Calculated properties

r2SCAN+rVV10 shifted to the HSE06 gap gives Mg5Te4Se (P3m1) a calculated optical absorption onset relative to Eg of 0.33 eV, a direct absorption onset at α = 10 μm⁻¹ of 4.37 eV, a direct absorption coefficient at 589 nm of 0.00 per μm and an ideal solar conversion efficiency of a 0.5 micron thick PV cell without phonon-assisted absorption of 3.9 %.
r2SCAN+rVV10 shifted to the HSE06 gap predicts that Cs2TaSeBr5 (I4mm) has a calculated optical absorption onset relative to Eg of 0.58 eV, a direct absorption onset at α = 10 μm⁻¹ of 3.38 eV, a direct absorption coefficient at 589 nm of 0.00 per μm and an ideal solar conversion efficiency of a 0.5 micron thick PV cell without phonon-assisted absorption of 3.4 %.
r2SCAN+rVV10 shifted to the HSE06 gap gives Sr6Te3SeS2 (C2/m) a calculated optical absorption onset relative to Eg of 0.67 eV, a direct absorption onset at α = 10 μm⁻¹ of 3.48 eV, a direct absorption coefficient at 589 nm of 0.00 per μm and an ideal solar conversion efficiency of a 0.5 micron thick PV cell without phonon-assisted absorption of 2.5 %.
r2SCAN+rVV10 shifted to the HSE06 gap gives Na2CuPuCl8 (#2) a calculated optical absorption onset relative to Eg of 0.22 eV, a direct absorption onset at α = 10 μm⁻¹ of 3.62 eV, a direct absorption coefficient at 589 nm of 0.00 per μm and an ideal solar conversion efficiency of a 0.5 micron thick PV cell without phonon-assisted absorption of 11.1 %.
r2SCAN shifted to the HSE06 gap predicts that HgBeSe2 (#115) has a calculated optical absorption onset relative to Eg of 0.04 eV, a direct absorption onset at α = 10 μm⁻¹ of 2.60 eV, a direct absorption coefficient at 589 nm of 3.9 per μm and an ideal solar conversion efficiency of a 0.5 micron thick PV cell without phonon-assisted absorption of 30.2 %.
r2SCAN+U shifted to the HSE06 gap predicts that Na4Co3PaO8 (#12) has a calculated optical absorption onset relative to Eg of 0.05 eV, a direct absorption onset at α = 10 μm⁻¹ of 2.95 eV, a direct absorption coefficient at 589 nm of 0.00 per μm and an ideal solar conversion efficiency of a 0.5 micron thick PV cell without phonon-assisted absorption of 15.6 %.
r2SCAN shifted to the HSE06 gap gives Na2MnSe2S (#12) a calculated optical absorption onset relative to Eg of 0.23 eV, a direct absorption onset at α = 10 μm⁻¹ of 1.35 eV, a direct absorption coefficient at 589 nm of 27 per μm and an ideal solar conversion efficiency of a 0.5 micron thick PV cell without phonon-assisted absorption of 24.2 %.
r2SCAN shifted to the HSE06 gap predicts that CoRhIO6 (#163) has a calculated optical absorption onset relative to Eg of 0.63 eV, a direct absorption onset at α = 10 μm⁻¹ of 3.26 eV, a direct absorption coefficient at 589 nm of 0.00 per μm and an ideal solar conversion efficiency of a 0.5 micron thick PV cell without phonon-assisted absorption of 2.7 %.